Na3Li3HgCl8 (space group R-3m) | r²SCAN | average QTAIM atomic volume of Na: 9.0 Å3 | average QTAIM atomic volume of Li: 3.9 Å3 | average QTAIM atomic volume of Hg: 19.3 Å3 | average QTAIM atomic volume of Cl: 32.1 Å3
C₁₆H₂₃N₃O₆ (space group P1) | r2SCAN+rVV10 | average QTAIM atomic volume of C: 8.4 Å3 | average QTAIM atomic volume of H: 5.7 Å3 | average QTAIM atomic volume of O: 15.8 Å3 | average QTAIM atomic volume of N: 13.2 Å3
GdVP₂O₈ (space group C2) | r2SCAN+U | average on-site IFC (Gd): 181 N/m | average on-site IFC (V): 337 N/m | average on-site IFC (P): 998 N/m | average on-site IFC (O): 344 N/m
ordered CsPbI₀.₇₅Cl₂.₂₅ (space group Pm), +2% biaxial strain in the (100) plane | PBEsol | volume: 36.5 Å³ per atom
MoTi₂N₃ (space group Immm), at 6 GPa | r²SCAN | distance from N to its farthest first-shell neighbor: 2.188 Å | relative change in volume ΔV/V0: -1.830 %
BaAuSb (space group P-6m2) | r2SCAN+rVV10 | spectral reflectance R(λ) at 450 nm: 37 % | spectral reflectance R(λ) at 550 nm: 50 % | spectral reflectance R(λ) at 633 nm: 51 % | spectral reflectance R(λ) at 650 nm: 50 %
Sn₄Cu (space group Ccce) | HSE06 | wavenumber of the lowest-lying optical phonon at the Brillouin zone centre (negative if imaginary): 34.30 cm^-1
Ta₃GdO₉(10-2) (space group P2₁/m), 2 O termination above 2 O and O | r²SCAN | E − E_VBM of occupied surface states: 0.84 eV | azimuthally averaged tensile surface stress: 1.2 N/m
HgP2 (space group P63/mmc), at 2 GPa | r2SCAN+D3(BJ) | volume: 21.1 Å³ per atom
Zn₃AgKS₄ (space group Cm) | HSE06 | average distance from S to its 2 nearest neighbors: 2.348 Å
Ti2Pt2AlSb (space group I-42d) | r²SCAN (remark: without LO-TO splitting) | highest Γ-point phonon frequency: 341 cm^-1
Zn2SiGeP2Sb2 (space group P1), 2 + 2 superlattice | MACE-MPA-0 (machine-learned potential) | volume: 23.8 Å³ per atom